Task: estimate the r²SCAN result for orthorhombic CsPdCl3 (Ibam).
Answer: volume of the conventional unit cell 1272 Å³ and number of formula units Z 8

Task: estimate the r2SCAN+D3(BJ)-ATM result for B1 ScP.
Answer: unit cell volume (Z = 4) 148.6 Å³

Q: What does rMS-RPBEl give for MgSiAs2 (Pna21)?
A: The unit-cell volume (16 atoms) is 386.4 Å³.

Q: What does GGA-PBEsol give for Ba2La4S7O (R3m)?
A: The unit cell volume (hexagonal axes, 42 atoms) is 1270 Å³.

Q: What does r²SCAN give for cuspidine-type Gd4Ga2O9?
A: The cell volume is 868.8 Å³ and the number of atoms in the cell is 60.

Q: What does r2SCAN+rVV10 give for orthorhombic SbSe2 (Cmcm)?
A: The volume of the conventional unit cell is 309.0 Å³, the number of atoms in the cell is 12 and the volume per atom is 25.75 Å³.

Task: estimate the PET-OMat-S (machine-learned potential) result for hexagonal CrSi2 (P6_422).
Answer: volume of the unit cell (9 atoms) 106.9 Å³ and volume per atom 11.87 Å³

Q: What does r2SCAN+rVV10 give for orthorhombic In2S3 (Immm)?
A: The cell volume is 227.7 Å³ and the number of atoms in the cell is 10.

Q: What does r²SCAN give for orthorhombic W4Zn3 (Fmmm)?
A: The volume of the conventional unit cell (28 atoms) is 426.4 Å³ and the volume per atom is 15.23 Å³.

Task: estimate the r2SCAN+U result for orthorhombic CuNi2PtO5 (Imma).
Answer: unit cell volume (Z = 16) 1515 Å³

Q: What does rigid-ion Morse (force field) give for monoclinic GeSnSi2O8 (P2/m)?
A: The unit cell volume is 113.4 Å³ and the number of formula units Z is 1.

Task: estimate the r2SCAN+SOC result for monoclinic Ba4MgZn3Al2 (Cm).
Answer: unit cell volume 625.2 Å³ and number of formula units Z 2